Simulation summary

* Hf–Si–Zr–O–N glass (22.2 at.% Hf, 6.9 at.% Si, 5.5 at.% Zr, 57.5 at.% O and 7.8 at.% N): r2SCAN+rVV10 (remark: a learned potential made the glass) density (d) 7.583 g/cm³, Young's modulus E 130.679 GPa, mean number of nearest neighbours around a cation 5.791, average bond length 2.054 Å, formation energy -3.284 eV atom⁻¹
* CaSn₄Te₅ [Immm, No. 71]: r2SCAN+rVV10 vibrational free energy at 50 K 14 meV atom⁻¹, vibrational free energy at 100 K 5 meV atom⁻¹, vibrational free energy at 200 K -28 meV atom⁻¹, vibrational free energy at 298 K -73 meV atom⁻¹, vibrational free energy at 600 K -256 meV atom⁻¹, vibrational free energy at 1000 K -560 meV atom⁻¹
* Sr₂Pd₄As₃Pb [P4̄m2, No. 115]: SOGGA enthalpy of formation -0.69 eV atom⁻¹
* V2Mo2Cr [Cmcm]: DFT-r2SCAN elastic stiffness C44 67.4 GPa, elastic stiffness C55 141 GPa, elastic stiffness C66 75.0 GPa
* BiFeO₃ (112̄0)/InGaP₂ (112) [zincblende (110)] interface: r2SCAN+rVV10 with HSE06 band edges valence band offset of the film with respect to the substrate -1.59 eV, conduction band offset of the film with respect to the substrate 0.01 eV
* tetragonal calcium titanium oxide: DFT-r2SCAN size of the Ti NMR quadrupolar coupling CQ 1.82 MHz, highest NQR transition frequency for Ti 0.390 MHz
* BaEuMgSb₂ [Cmc2₁, No. 36]: r2SCAN+rVV10 elastic stiffness C11 81.2 GPa, elastic stiffness C12 31.6 GPa, elastic stiffness C13 24.4 GPa, elastic stiffness C22 67.2 GPa, elastic stiffness C23 17.0 GPa, elastic stiffness C33 45.3 GPa
* Y₈Zn₂In(0 1 0) surface [C2/m, No. 12], d_slab = 7.7 Å: DFT-HSE06 work function 3.18 eV
* Mn(OH)Cl(0 0 1) surface [Pnma, No. 62], top layer H, then Cl: r2SCAN+U+rVV10 surface energy 0.23 J/m2
* SrSb3Te6 [P21/m]: r2SCAN+rVV10 average net Bader charge per Sr atom 1.44 e, average net Bader charge per Sb atom 0.63 e, average net Bader charge per Te atom -0.56 e
* In₇Bi₃ [Cmmm, No. 65]: r2SCAN+rVV10 ratio of absorption cross-section to particle volume for a small sphere suspended in water at wavelengths of 400 to 700 nm 7.9 μm²/μm³, ratio of absorption cross-section to particle volume for a small sphere suspended in water at wavelengths of 700 to 1350 nm 1.4 μm²/μm³
* Y₃Zn [P4/mmm, No. 123]: DFT-r2SCAN E_hull 51 meV atom⁻¹, cohesive energy per atom 3.61 eV atom⁻¹, theoretical density 4.88 g/cm³